Formula & Symmetry & Method & Energy above the convex hull [meV/atom] & Cohesive energy per atom [eV per atom] & Crystal density [g/cm³] \\
\hline
rhombohedral KPd$_{2}$Se$_{3}$ & R$\bar{3}$m & r2SCAN+rVV10 & 0.0 & 3.66 & 5.50 \\
trigonal Ag$_{2}$MnTi$_{2}$S$_{6}$ & P$\bar{3}$1m & DFT-r2SCAN & 30 & 4.30 & 4.41 \\